DFT results

r²SCAN predicts that tetragonal PdCuAl2 [P4/mmm] has a maximum ρλ over the transport axes of 11.1 ×10⁻¹⁶ Ω m².